Calculated properties

r²SCAN run on BaNdAl3O7 in Cmm2 finished: percentage of the positive CTE contribution offset by negative-Grüneisen modes at 300 K (r2SCAN) = 0.00 %, fully quasi-harmonic mean linear thermal expansivity at T = 300 K computed with r2SCAN = 6.2 ppm/K, thermal expansion mismatch (r2SCAN mean α_L over 300–1000 K vs. 5 × 10⁻⁶/K) = 2.33 ppm/K
r²SCAN run on delta′-niobium mononitride finished: percentage of the positive CTE contribution offset by negative-Grüneisen modes at 300 K (r2SCAN) = 0.00 %, fully quasi-harmonic mean linear thermal expansivity at T = 300 K computed with r2SCAN = 5.0 ppm/K; vs experiment: NbN (fcc, Fm-3m): linear thermal expansion coefficient = 10.1 10⁻⁶/K
r²SCAN run on Os₁₁IrSi₁₂ in #123 finished: percentage of the positive CTE contribution offset by negative-Grüneisen modes at 300 K (r2SCAN) = 0.00 %, fully quasi-harmonic mean linear thermal expansivity at T = 300 K computed with r2SCAN = 7.8 ppm/K